Simulation summary

Sc3TiIn4 [P4/mmm, No. 123] by r2SCAN meta-GGA -> E_f -0.5 eV/atom
Cs2Er2NpS6 [C2/m, No. 12] by r²SCAN+rVV10 -> sulfur 3p occupation number per atom 4.8, normalized first moment of the occupied S 3p projected density of states about the VBM -1.87 eV